First-principles data

Crystal, Symmetry, Case, Method, Fractional contribution of the wave-like channel to κph at room temperature from the BTE using a machine-learning potential (MLP) [%], Four-phonon scattering rate normalized to the total rate for heat-carrying phonons at room temperature (BTE with MLP force constants) [%], "MFP below which phonons contribute 50% of κ_lat at room temperature (ML potential, BTE) [nm]", "a-axis lattice thermal conductivity at room temperature (BTE, machine-learned potential) [W m-1 K-1]", κ_lat along the b axis at room temperature from the phonon Boltzmann equation with a machine-learned potential [W m-1 K-1], c-axis lattice thermal conductivity at room temperature from the Boltzmann transport equation with a machine-learned potential [W m-1 K-1]
rhombohedral Ba₂Sn₃O₈, R3̄m, temperature: 300, "Boltzmann equation in PET-MAD, on a structure that the potential relaxed and DFT didn't", 4.00, 4.0, 45.8, 9.13, 9.13, 6.46